## C₅H₄ClNO₂ [P2₁/c, No. 14]
r²SCAN+SOC results
spin splitting ΔEVB: 0.00 meV
linear-in-k valence-band spin-splitting parameter: 0.00 eV Å
conduction band spin-splitting energy: 0.00 meV
SOC-induced spin-splitting parameter α (conduction band): 0.00 eV Å

## Bi3O4Br [Pnna]
r²SCAN+SOC results
spin splitting ΔEVB: 0.00 meV
linear-in-k valence-band spin-splitting parameter: 0.00 eV Å
conduction band spin-splitting energy: 0.00 meV
SOC-induced spin-splitting parameter α (conduction band): 0.00 eV Å

## ClGaO₂Sr [C2/m, No. 12]
r²SCAN+SOC results
spin splitting ΔEVB: 0.00 meV
linear-in-k valence-band spin-splitting parameter: 0.00 eV Å
conduction band spin-splitting energy: 0.00 meV
SOC-induced spin-splitting parameter α (conduction band): 0.00 eV Å

## GeNbRh [F4̄3m, No. 216]
r²SCAN+SOC results
spin splitting ΔEVB: 29 meV
conduction band spin-splitting energy: 0.00 meV
SOC-induced spin-splitting parameter α (conduction band): 0.05 eV Å

## Fr2LiAcBr6 [Fm-3m]
r²SCAN+SOC results
spin splitting ΔEVB: 0.00 meV
linear-in-k valence-band spin-splitting parameter: 0.00 eV Å
conduction band spin-splitting energy: 0.00 meV
SOC-induced spin-splitting parameter α (conduction band): 0.00 eV Å

## C₁₄H₁₀ClN₃O₄ [P1̄, No. 2]
r²SCAN+SOC results
spin splitting ΔEVB: 0.00 meV
linear-in-k valence-band spin-splitting parameter: 0.00 eV Å
conduction band spin-splitting energy: 0.00 meV
SOC-induced spin-splitting parameter α (conduction band): 0.00 eV Å

## RbSrNbSe4 [P21/m]
r²SCAN+SOC results
spin splitting ΔEVB: 0.00 meV
linear-in-k valence-band spin-splitting parameter: 0.00 eV Å
conduction band spin-splitting energy: 0.00 meV
SOC-induced spin-splitting parameter α (conduction band): 0.00 eV Å

## MgP₂Sr₂ [Ibam, No. 72]
r²SCAN+SOC results
spin splitting ΔEVB: 0.00 meV
linear-in-k valence-band spin-splitting parameter: 0.00 eV Å
conduction band spin-splitting energy: 0.00 meV
SOC-induced spin-splitting parameter α (conduction band): 0.00 eV Å

## AgCaS₃Sc [P2₁/m, No. 11]
r²SCAN+SOC results
spin splitting ΔEVB: 0.00 meV
linear-in-k valence-band spin-splitting parameter: 0.00 eV Å
conduction band spin-splitting energy: 0.00 meV
SOC-induced spin-splitting parameter α (conduction band): 0.00 eV Å

## Ba₃P₄Sn [Pnma, No. 62]
r²SCAN+SOC results
spin splitting ΔEVB: 0.00 meV
linear-in-k valence-band spin-splitting parameter: 0.00 eV Å
conduction band spin-splitting energy: 0.00 meV
SOC-induced spin-splitting parameter α (conduction band): 0.00 eV Å

## B₂S₄Sr [Cccm, No. 66]
r²SCAN+SOC results
spin splitting ΔEVB: 0.00 meV
linear-in-k valence-band spin-splitting parameter: 0.00 eV Å
conduction band spin-splitting energy: 0.00 meV
SOC-induced spin-splitting parameter α (conduction band): 0.00 eV Å

## K2MgZr2S6 [C2/m]
r²SCAN+SOC results
spin splitting ΔEVB: 0.00 meV
linear-in-k valence-band spin-splitting parameter: 0.00 eV Å
conduction band spin-splitting energy: 0.00 meV
SOC-induced spin-splitting parameter α (conduction band): 0.00 eV Å

## C₁₂H₉ClN₄O₆ [P2₁, No. 4]
r²SCAN+SOC results
spin splitting ΔEVB: 0.00 meV
conduction band spin-splitting energy: 0.00 meV

## K₂O₁₈Te₄U₃ [P1̄, No. 2]
r²SCAN+SOC results
spin splitting ΔEVB: 0.00 meV
linear-in-k valence-band spin-splitting parameter: 0.00 eV Å
conduction band spin-splitting energy: 0.00 meV
SOC-induced spin-splitting parameter α (conduction band): 0.00 eV Å

## SrLaS2F [P4/nmm]
r²SCAN+SOC results
spin splitting ΔEVB: 0.00 meV
linear-in-k valence-band spin-splitting parameter: 0.00 eV Å
conduction band spin-splitting energy: 0.00 meV
SOC-induced spin-splitting parameter α (conduction band): 0.00 eV Å

## C₁₅H₁₅IN₂O₄ [Cc, No. 9]
r²SCAN+SOC results
spin splitting ΔEVB: 1 meV
conduction band spin-splitting energy: 0.00 meV

## NaO₆P₂Tl [C2/c, No. 15]
r²SCAN+SOC results
spin splitting ΔEVB: 0.00 meV
linear-in-k valence-band spin-splitting parameter: 0.00 eV Å
conduction band spin-splitting energy: 0.00 meV
SOC-induced spin-splitting parameter α (conduction band): 0.00 eV Å

## CuLaSe₂ [P2₁/c, No. 14]
r²SCAN+SOC results
spin splitting ΔEVB: 0.00 meV
linear-in-k valence-band spin-splitting parameter: 0.00 eV Å
conduction band spin-splitting energy: 0.00 meV
SOC-induced spin-splitting parameter α (conduction band): 0.00 eV Å

## Y2Ga3Al3(BO3)8 [P1]
r²SCAN+SOC results
spin splitting ΔEVB: 0.00 meV
conduction band spin-splitting energy: 3 meV

## CaH₄N₁₂P₆ [Cmce, No. 64]
r²SCAN+SOC results
spin splitting ΔEVB: 0.00 meV
linear-in-k valence-band spin-splitting parameter: 0.00 eV Å
conduction band spin-splitting energy: 0.00 meV
SOC-induced spin-splitting parameter α (conduction band): 0.00 eV Å

## BaSe₄SnSr [Ama2, No. 40]
r²SCAN+SOC results
spin splitting ΔEVB: 0.00 meV
conduction band spin-splitting energy: 0.00 meV

## Lu₃O₇Ta [C222₁, No. 20]
r²SCAN+SOC results
spin splitting ΔEVB: 0.00 meV
linear-in-k valence-band spin-splitting parameter: 0.05 eV Å
conduction-band split-off energy: 0.26 eV
conduction band spin-splitting energy: 6 meV
SOC-induced spin-splitting parameter α (conduction band): 0.17 eV Å

## Br₆LiLuRb₂ [Fm3̄m, No. 225]
r²SCAN+SOC results
spin splitting ΔEVB: 0.00 meV
linear-in-k valence-band spin-splitting parameter: 0.00 eV Å
conduction band spin-splitting energy: 0.00 meV
SOC-induced spin-splitting parameter α (conduction band): 0.00 eV Å

## C₅H₄N₂O₂ [Pnma, No. 62]
r²SCAN+SOC results
spin splitting ΔEVB: 0.00 meV
linear-in-k valence-band spin-splitting parameter: 0.00 eV Å
conduction band spin-splitting energy: 0.00 meV
SOC-induced spin-splitting parameter α (conduction band): 0.00 eV Å

## H₅K₂N [Cm, No. 8]
r²SCAN+SOC results
spin splitting ΔEVB: 0.00 meV
conduction band spin-splitting energy: 0.00 meV

## NbRhSn [F-43m]
r²SCAN+SOC results
spin splitting ΔEVB: 64 meV
conduction band spin-splitting energy: 0.00 meV

## Ac₄O₄Se₄Ti [C2/m, No. 12]
r²SCAN+SOC results
spin splitting ΔEVB: 0.00 meV
linear-in-k valence-band spin-splitting parameter: 0.00 eV Å
conduction band spin-splitting energy: 0.00 meV
SOC-induced spin-splitting parameter α (conduction band): 0.00 eV Å

## KLaP₂Se₆ [P2₁/c, No. 14]
r²SCAN+SOC results
spin splitting ΔEVB: 0.00 meV
linear-in-k valence-band spin-splitting parameter: 0.00 eV Å
conduction band spin-splitting energy: 0.00 meV
SOC-induced spin-splitting parameter α (conduction band): 0.00 eV Å

## CeRa₂S₄ [Pbam, No. 55]
r²SCAN+SOC results
spin splitting ΔEVB: 0.00 meV
linear-in-k valence-band spin-splitting parameter: 0.00 eV Å
conduction band spin-splitting energy: 0.00 meV
SOC-induced spin-splitting parameter α (conduction band): 0.00 eV Å

## BCdLiO₃ [P6̄, No. 174]
r²SCAN+SOC results
spin splitting ΔEVB: 0.00 meV
conduction band spin-splitting energy: 0.00 meV

## KTl2Cl3 [Immm]
r²SCAN+SOC results
spin splitting ΔEVB: 0.00 meV
linear-in-k valence-band spin-splitting parameter: 0.00 eV Å
conduction band spin-splitting energy: 0.00 meV
SOC-induced spin-splitting parameter α (conduction band): 0.00 eV Å

## AgLaSe₂ [P4̄2₁m, No. 113]
r²SCAN+SOC results
spin splitting ΔEVB: 0.00 meV
linear-in-k valence-band spin-splitting parameter: 0.08 eV Å
conduction band spin-splitting energy: 0.00 meV